Calculated properties

Formula & Symmetry & Theory & Remark & Formation energy [eV/atom] \\
\hline
Cd$_{2}$In$_{2}$O$_{5}$ & #160 & SCAN+rVV10 & doubtful: it includes the strain energy of another functional's geometry & -1.5 \\